formula, space group, theory, result
Hf₂TaB₆, P6/mmm, r2SCAN-L, volume of the conventional unit cell 86.54 Å³; number of formula units Z 1; volume per atom 9.616 Å³
PbAuSiTe₃, C2/m, rev-vdW-DF2, volume of the conventional unit cell (Z = 4) 787.0 Å³
LiPd₂In, Fm3̄m, r2SCAN+D3(BJ)-ATM, volume of the conventional unit cell (Z = 4) 245.2 Å³; volume per atom 15.33 Å³
In₂Al₄NAs₅, P3m1, PET-MAD-S 1.6 (machine-learned potential), volume of the conventional unit cell 268.4 Å³; number of atoms in the cell 12
Cu₂HgO₄, Pbcm, r2SCAN, volume of the conventional unit cell 321.4 Å³; number of atoms in the cell 28
ordered GaSb₀.₇₅As₀.₂₅, P4̄3m, PBEsol, volume of the conventional unit cell 216.7 Å³; number of atoms in the cell 8
MgZn₂S₃, P3m1, r2SCAN, volume of the conventional unit cell 123.1 Å³; number of formula units Z 1
LaIrSbO6, P312, PBEsol, volume of the conventional unit cell (9 atoms) 124.4 Å³
LiTlInNbTe₄, I222, r2SCAN, volume of the conventional unit cell 528.4 Å³; number of formula units Z 2
PbIn₂Te₄, P3̄m1, r2SCAN+rVV10, volume of the conventional unit cell 259.2 Å³; number of atoms in the cell 7
RbCuZrTe₃, Cmc2₁, HSE06, volume of the conventional unit cell (24 atoms) 759.8 Å³
alpha-silver antimony sulfide, C2/c, r2SCAN+rVV10, volume of the conventional unit cell (Z = 8) 743.0 Å³; volume per atom 23.22 Å³
Rb₂TlFeO₄, I4̄, r2SCAN+U, volume of the conventional unit cell 297.0 Å³; number of formula units Z 2
V₂Pt₃Zn, P4/mmm, PBEsol, volume of the conventional unit cell (Z = 1) 82.88 Å³; volume per atom 13.81 Å³
Ga₂TaSe₅, P1, r2SCAN+rVV10, volume of the conventional unit cell 1613 Å³; number of formula units Z 8
TiGeO4, Cmmm, SCAN, volume of the conventional unit cell 119.4 Å³; number of atoms in the cell 12; volume per atom 9.946 Å³
FeRu₂Co₃Ga₆, C2/m, r2SCAN, volume of the conventional unit cell (24 atoms) 294.5 Å³
Au (gold), C2/m, MS2, volume of the conventional unit cell (6 atoms) 101.5 Å³
alpha-MnS, Fm-3m, r2SCAN, volume of the conventional unit cell 138.1 Å³; number of atoms in the cell 8
In₄Al₂N₃Sb₃, P3m1, r2SCAN+rVV10, volume of the conventional unit cell 246.4 Å³; number of atoms in the cell 12
Zn7Cu, Fmmm, r2SCAN, volume of the conventional unit cell 440.8 Å³; number of atoms in the cell 32
In₃YN₄, P2₁/m, PBEsol, volume of the conventional unit cell (Z = 2) 207.9 Å³
BaCeN₂, P6₃/mmc, r2SCAN+rVV10, volume of the conventional unit cell 145.8 Å³; number of atoms in the cell 8
LaAu₂ScO₄, C2/m, PBEsol, volume of the conventional unit cell (Z = 2) 259.3 Å³; volume per atom 16.20 Å³